Calculated properties

crystal & space group & method & result \\
\hline
V2Si2O7 & P-1 & r²SCAN+rVV10 with the gap of HSE06, with independent particles & extinction coefficient k of the film at 193 nm 0.22; n$_{film}$(193 nm) 2.02 \\
L21 Co$_2$GaTa & - & r²SCAN, with independent particles & extinction coefficient k of the film at 193 nm 2.34; n$_{film}$(193 nm) 1.55; film thickness required to reach an optical density of 3 at 193 nm 46 nm \\